DFT results

Zr5GaSn3 (P6_3/mcm)
functional: Eliashberg theory (on r2SCAN's linear response, with PBEsol's spin-orbit correction)
product λ⟨ω²⟩ of EPC constant and mean square phonon frequency: 129.5 meV²
r2SCAN logarithmically averaged phonon energy ħω_log, with the spin-orbit coupling correction if any: 14.9 meV